## cubic SrTiO₃, nickel incorporated on the strontium sublattice
DD-RSH-CAM results
remark: The perfect crystal gains by a distortion that a defect or a carrier set off in another calculation, so it is probably unstable at 0 K, and these numbers are for the undistorted form
lattice relaxation energy for hole capture by the 0 charge state: 1.15 eV
emission linewidth at room temperature for hole capture by the 0 charge state: 0.65 eV